- CoSiF6 (cobalt hexafluorosilicate) (No. 148): r²SCAN+U C_V at 50 K 21.6 J/(mol K), C_V at 100 K 60.0 J/(mol K), C_V at 200 K 117.6 J/(mol K), C_V at 298 K 149.6 J/(mol K), C_V at 600 K 184.0 J/(mol K), C_V at 1000 K 193.6 J/(mol K)